Simulation summary

Q: What does DFT-HSE06 give for CsAgUS3 (Cmcm)?
A: The optical permittivity ε_opt is 5.28, the optical refractive index is 2.30, the birefringence is 0.452, the R (below E_g) is 0.155 and the electronic polarizability volume is 22.9 Å³ per formula unit.

Task: estimate the DFT-r2SCAN result for LaSO4Cl (P21/c).
Answer: optical permittivity ε_opt 3.15, ionic dielectric constant 9.09, optical refractive index 1.78, birefringence 0.028, R (below E_g) 0.078 and electronic polarizability volume 11.0 Å³ per formula unit

Q: What does DFT-r2SCAN give for RhVO4 (rhodium orthovanadate) (I41md) (remark: has imaginary modes)?
A: The optical permittivity ε_opt is 15.6, the optical refractive index is 3.95, the birefringence is 0.241, the R (below E_g) is 0.355, the electronic polarizability volume is 12.0 Å³ per formula unit and the maximum polar-mode LO frequency ω_LO is 811 cm⁻¹.

Q: What does r²SCAN and PBEsol+U give for Ca6MnN5 (P63/mcm)?
A: The optical permittivity ε_opt is 6.11, the ionic dielectric constant is 7.97, the optical refractive index is 2.47, the birefringence is 0.019, the R (below E_g) is 0.180 and the electronic polarizability volume is 30.6 Å³ per formula unit.

Q: What does DFT-HSE06 give for Ga2TeSe4 (I4/m)?
A: The optical permittivity ε_opt is 8.86, the optical refractive index is 2.98, the birefringence is 0.511, the R (below E_g) is 0.247 and the electronic polarizability volume is 31.2 Å³ per formula unit.

Task: estimate the DFT-r2SCAN result for Zr2La2O5Se2 (I4/mmm).
Answer: optical permittivity ε_opt 5.37, ionic dielectric constant 12.3, optical refractive index 2.32, birefringence 0.093, R (below E_g) 0.158 and electronic polarizability volume 29.3 Å³ per formula unit

Q: What does DFT-HSE06 give for InPO4 (indium orthophosphate) (Pnma)?
A: The optical permittivity ε_opt is 2.92, the optical refractive index is 1.71, the birefringence is 0.016, the R (below E_g) is 0.069 and the electronic polarizability volume is 6.95 Å³ per formula unit.
In experiments on InPO4 (orthorhombic, Cmcm), the refractive index is 1.608 (least principal value).

Task: estimate the r²SCAN and r²SCAN+rVV10 result for magnesium cadmium tin arsenide (MgCdSn2As4) (I-4).
Answer: optical permittivity ε_opt 11.5, ionic dielectric constant 2.45, optical refractive index 3.39, birefringence 0.089, R (below E_g) 0.296 and electronic polarizability volume 41.0 Å³ per formula unit

Task: estimate the DFT-r2SCAN result for MgS (magnesium monosulfide) (R3m).
Answer: optical permittivity ε_opt 3.76, ionic dielectric constant 2.52, optical refractive index 1.94, birefringence 0.011, R (below E_g) 0.102 and electronic polarizability volume 5.19 Å³ per formula unit
Experimentally, MgS (Fm-3m) has a refractive index of 2.268 (at 589 nm, 298 K). Experimentally, MgS (rock-salt, Fm-3m) has an electronic permittivity of 5.11.

Q: What does DFT-r2SCAN give for Al2MgGeN4 (Pmn21)?
A: The optical permittivity ε_opt is 4.41, the lowest Γ-point optical vibrational wavenumber is 180 cm⁻¹ and the ω_max(Γ) with LO–TO splitting is 878 cm⁻¹.

Q: What does DFT-HSE06 give for barium erbium sulfide (BaEr2S4) (Pnma)?
A: The optical permittivity ε_opt is 5.27, the optical refractive index is 2.30, the birefringence is 0.056, the R (below E_g) is 0.155 and the electronic polarizability volume is 24.7 Å³ per formula unit.

Task: estimate the DFT-HSE06 result for Ag2CrF8 (P-1).
Answer: optical permittivity ε_opt 4.20, optical refractive index 2.05, birefringence 0.678, R (below E_g) 0.119 and electronic polarizability volume 17.2 Å³ per formula unit